Hf3Ir11Ni4Ti2 in P4/mmm by r2SCAN meta-GGA → unit-cell volume (Z = 1) 284.6 Å³
ordered Ga0.5Al0.5As in Ima2 by DFT (PBE) → unit-cell volume (32 atoms) 761.1 Å³
Ag2Al6MoNi in Amm2 by HSE06 hybrid DFT → unit-cell volume 300.5 Å³, number of formula units Z 2, volume per atom 15.02 Å³
Al2LaNi in Cmcm by r2SCAN meta-GGA → unit-cell volume 317.4 Å³, number of formula units Z 4